According to PBE, orthorhombic BScSiV2 in #63 has an a of 3.333 angstrom, a unit-cell edge length b of 11.64 angstrom and a length of lattice vector c of 7.519 angstrom.

At the r²SCAN level, tetragonal O2Pb in #141 (remark: with most of the surface rearranged) shows an average surface energy γ_avg of the Wulff particle of 0.64 J/m², a Wulff area ratio A_{hkl}/A_total for the dominant form of 53 %, a flatness of the Wulff polyhedron of 1, an elongation ratio of the Wulff shape of 1.24, a sphericity of the Wulff shape of 0.90 and a formation energy of a 5 nm nanoparticle of -0.803 eV atom⁻¹.

At the r²SCAN level, the (110) surface of L21 AuCuZn2 (remark: on (110), O next to Cu and Zn, H to Au) shows a r2SCAN H2O* dissociation barrier of 0.99 eV, a ΔE‡_diss from H2O(g) (r²SCAN) of 0.62 eV and a r²SCAN transition state energy for dissociative chemisorption of H2O of 0.619 eV.

At the r2SCAN+rVV10 level, CsF(100)/ZnTe(100) shows an ideal work of separation (W_sep) of 0.509 J/m², a shortest nearest-neighbor distance across the interface of 2.02 angstrom and an interface dipole (ID) of -2.41 eV.

At the r²SCAN level, tetragonal ordered Ba1.5Sr0.5CaMoO6 in #115 shows an energy above the hull (EAH) of 18 meV atom⁻¹, a cohesive energy of the solid of 5.80 eV atom⁻¹ and a density ρ of 5.49 g cm⁻³.

According to r²SCAN, a disordered solid solution of Sr4Ir0.25Pd0.75O6 in #167 has a mean abs. μ_spin in Ir spheres of 0.47 μB.

At the HSE06 level, a Sr antisite on the Zn site in orthorhombic O5PdSr2Zn in #36 shows an acceptor ionization energy (0/1-) of 1.83 eV and a (0/1-) thermodynamic transition level below the conduction band edge of 0.08 eV.

At the optB86b-vdW level, SrPbMgH6 in P3m1 (+3.6% shear strain between [0001] and [1-100]) shows an optical transition energy (median) of 4.314 eV.

According to r2SCAN+U shifted to the HSE06 gap, tetragonal CuF6NiZn in #102 has a long-wavelength limit of the optical refractive index n∞ of 1.52, an electronic dielectric constant of 2.32, an index of refraction at 589 nm of 1.53, a static electronic birefringence of 0.003, a birefringence at 589 nm of 0.002 and a constringence of 67.

According to r2SCAN+DMFT at 600 K with a fixed double counting, cubic As2Pd in #205 (double counting: fixed, bands: r2scan, kelvin: 600) has a share of the density of states projected onto magnetic ions at the poorer gap edge in dynamical mean-field theory (0 if there is no gap or a wide band sets it) of 0.00 %.

At the r2SCAN with HSE06 band edges level, Mg on Y's site in SrYF5 in C2/c (in the growth that favours it most) (remark: further charges may be stable) shows a formation energy E_f of the defect with charge 0 for a Fermi level at the top of the valence band of 2.21 eV and a formation energy E_f of the defect with charge -1 for a Fermi level at the top of the valence band of 3.98 eV.

According to r²SCAN, hexagonal Au2FeZr6 in #189 has an incompressibility of 112 GPa.

At the r²SCAN level, tetragonal BiZr3 in #123 shows an ε1 at 633 nm of -0.42 and an optical dielectric constant (imaginary part, 633 nm) of 19.

At the r²SCAN level, orthorhombic LaNi2Sc in #38 shows a DOS(EF) of 0.68 per eV per atom.

At the r2SCAN+rVV10 level, tetragonal AuCdHg in #107 shows a net magnetization of 0.00 Bohr magnetons per atom.

At the r2SCAN+rVV10 level, the Al(111)/Li2O(111) interface (remark: this method failed its lab check) shows a separation work of 0.40 J/m², a work of adhesion (limited to the metal's work of cohesion) of 0.40 J/m² and a wetting angle of 128 deg.